Simulation summary

r²SCAN gives La3Pd4Ga4 (Immm) a hyperbolic window width of 0.00 eV and an average interband ε₂ between 800 and 2500 nm of 38.
r²SCAN gives Y3Zn9In2 (Immm) a hyperbolic window width of 0.00 eV and an average interband ε₂ between 800 and 2500 nm of 45.
r²SCAN gives Mg2Pt8As (P4/mmm) a hyperbolic window width of 0.00 eV and an average interband ε₂ between 800 and 2500 nm of 40.
r²SCAN predicts that La5PdIn4 (P4/mmm) has a hyperbolic window width of 0.00 eV and an average interband ε₂ between 800 and 2500 nm of 35.
r²SCAN gives Y2RuPt3Ga4 (P-4m2) a hyperbolic window width of 0.00 eV and an average interband ε₂ between 800 and 2500 nm of 33.
r²SCAN predicts that CaGa5 (Immm) has a hyperbolic window width of 0.00 eV and an average interband ε₂ between 800 and 2500 nm of 54.
r²SCAN+rVV10 gives Sn6SbTe3S2 (C2/m) a hyperbolic window width of 0.00 eV and an average interband ε₂ between 800 and 2500 nm of 32.
r²SCAN predicts that BaY2Zn3 (P4/mmm) has a hyperbolic window width of 0.00 eV and an average interband ε₂ between 800 and 2500 nm of 29.
r²SCAN predicts that Nb3W2Mo2 (P-1) has a hyperbolic window width of 0.00 eV and an average interband ε₂ between 800 and 2500 nm of 39.
r²SCAN+rVV10 gives Ac2HgO2 (I4/mmm) a hyperbolic window width of 0.23 eV and an average interband ε₂ between 800 and 2500 nm of 9.8.
r²SCAN predicts that HfZrNi (Cm) has a hyperbolic window width of 0.00 eV and an average interband ε₂ between 800 and 2500 nm of 43.
r²SCAN gives Pd2Au3Bi4 (C2/m) a hyperbolic window width of 0.00 eV and an average interband ε₂ between 800 and 2500 nm of 42.
r²SCAN predicts that Y5Pt3 (P63/mcm) has a hyperbolic window width of 0.00 eV and an average interband ε₂ between 800 and 2500 nm of 44.
r²SCAN predicts that YbNiIn4 (Cmcm) has a hyperbolic window width of 0.00 eV and an average interband ε₂ between 800 and 2500 nm of 48.
r²SCAN+rVV10 gives Sn6PTe3S2 (C2/m) a hyperbolic window width of 0.00 eV and an average interband ε₂ between 800 and 2500 nm of 17.
r²SCAN predicts that Zr3Au2Zn9 (Immm) has a hyperbolic window width of 0.00 eV and an average interband ε₂ between 800 and 2500 nm of 44.